r²SCAN+rVV10 gives MgMnTe<sub>2</sub> (magnesium manganese telluride) (P3m1) a total spin moment of 0.00 μB per formula unit.